First-principles data

We ran r2SCAN+rVV10 on cubic LaS(100) deposited on NaCl-type NdTe(100) and found that its work of separation per unit area is 0.708 J m⁻², its shortest interatomic distance across the interface is 3.25 Å and its CPD is -0.992 eV.
We ran r2SCAN+rVV10 on cubic SrMg(100) deposited on tetragonal Ga2AsP(100) [zincblende (110)] (remark: this method failed a lab check: work of separation) and found that its work of separation per unit area is 1.81 J m⁻².
When hexagonal MnSb(10-10) deposited on cubic BaZrO3(100), fit 2 is calculated with r2SCAN+rVV10 (remark: this method failed a lab check: work of separation), the work of separation per unit area is 0.471 J m⁻².
We ran r2SCAN+rVV10 on cubic Ag2O(110) deposited on cubic LaAlO3(110) and found that its work of separation per unit area is 1.19 J m⁻², its shortest interatomic distance across the interface is 2.21 Å and its interface dipole potential is -0.421 eV.
When Pa-3 PdAs2(100) on Cmcm BaZnOS(010) is calculated with r2SCAN+rVV10 (remark: this method failed a lab check: work of separation), the work of separation per unit area is 0.65 J m⁻².
We ran r2SCAN+rVV10 on orthorhombic AlInN2(100) [wurtzite (11-20)] deposited on hexagonal MoSe2(0001) and found that its work of separation per unit area is 0.46 J m⁻², its shortest interatomic distance across the interface is 2.99 Å and its interface dipole potential is 0.17 eV.
We ran r2SCAN+rVV10 on B2 HoMg(111) deposited on hexagonal Ru(0001) and found that its work of separation per unit area is 3.46 J m⁻², its shortest interatomic distance across the interface is 2.66 Å and its CPD is -2.26 eV.
We ran r2SCAN+rVV10 on Fm-3m BaSe(100) on P-3m1 Li2CeN2(10-11) and found that its work of separation per unit area is 0.53 J m⁻², its shortest interatomic distance across the interface is 2.58 Å and its interface dipole potential is 0.20 eV.
When tetragonal BaO2(001) deposited on orthorhombic RuP2(101) is calculated with r2SCAN+rVV10, the work of separation per unit area is 1.02 J m⁻², the shortest interatomic distance across the interface is 1.59 Å and the interface dipole potential is -0.65 eV.
We ran r2SCAN+rVV10 on L12 NbIr3(100) deposited on α-Pt2Si(112), fit 3 and found that its work of separation per unit area is 4.40 J m⁻², its shortest interatomic distance across the interface is 2.35 Å and its CPD is -0.256 eV.
We ran r2SCAN+rVV10 on trigonal Ge2Sb2Te5(0001) deposited on PuBr3-type DyCl3(010) and found that its work of separation per unit area is 0.20 J m⁻², its shortest interatomic distance across the interface is 3.74 Å and its interface dipole potential is 0.07 eV.
We ran r2SCAN+rVV10 on C2/c LaNbO4(110) on F-43m BAs(110) and found that its work of separation per unit area is 0.442 J m⁻², its shortest interatomic distance across the interface is 2.87 Å and its interface dipole potential is -0.527 eV.
When Fm-3m MgS(100) on Fm-3m ScN(100) is calculated with r2SCAN+rVV10, the work of separation per unit area is 0.543 J m⁻², the shortest interatomic distance across the interface is 2.19 Å and the interface dipole potential is 0.574 eV.
We ran r2SCAN+rVV10 on P63mc MoN(10-11) on Im-3m Ta(110) and found that its work of separation per unit area is 4.91 J m⁻², its shortest interatomic distance across the interface is 1.98 Å and its CPD is -1.01 eV.
We ran r2SCAN+rVV10 on orthorhombic CaAg(001) deposited on A15 Cr3Si(110) and found that its work of separation per unit area is 2.63 J m⁻², its shortest interatomic distance across the interface is 2.56 Å and its CPD is -1.00 eV.
When cubic BP(110) deposited on perovskite GdScO3(100) is calculated with r2SCAN+rVV10, the work of separation per unit area is 1.75 J m⁻², the shortest interatomic distance across the interface is 1.46 Å and the interface dipole potential is 2.10 eV.
When Bi(0001) on MgWO4(010) (wolframite structure) is calculated with r2SCAN+rVV10 (remark: this method failed a lab check: a work of adhesion's change between two substrates), the interface separation energy is 0.28 J m⁻², the work of adhesion (limited to the metal's work of cohesion) is 0.28 J m⁻² and the Young contact angle θ_Y is 96 deg.
When cubic HoTl(100) deposited on tetragonal Fe2B(001) is calculated with r2SCAN+rVV10, the work of separation per unit area is 4.69 J m⁻², the shortest interatomic distance across the interface is 2.70 Å and the CPD is -2.08 eV.
We ran r2SCAN+rVV10 on cubic TbHg(100) deposited on orthorhombic Ta3N5(110) (remark: this method failed a lab check: work of separation) and found that its work of separation per unit area is 2.91 J m⁻².
We ran r2SCAN+rVV10 on cubic La2Hf2O7(110) deposited on cubic ScPdSb(110) and found that its work of separation per unit area is 0.971 J m⁻², its shortest interatomic distance across the interface is 1.89 Å and its interface dipole potential is -1.15 eV.
We ran r2SCAN+rVV10 on Pm-3m HoTl(110) on Im-3m Mo(110) and found that its work of separation per unit area is 3.30 J m⁻², its shortest interatomic distance across the interface is 2.90 Å and its CPD is -0.821 eV.
When Cmcm CaAg(010) on R-3c AlF3(0001) is calculated with r2SCAN+rVV10 (remark: this method failed a lab check: work of separation), the work of separation per unit area is 1.29 J m⁻².
When rhombohedral PdCoO2(01-12) deposited on cubic ScNiSb(110) is calculated with r2SCAN+rVV10 (remark: this method failed a lab check: work of separation), the work of separation per unit area is 2.84 J m⁻².
We ran r2SCAN+rVV10 on tetragonal MnGa(101) deposited on tetragonal MnO2(100) (remark: this method failed a lab check: work of separation) and found that its work of separation per unit area is 2.53 J m⁻².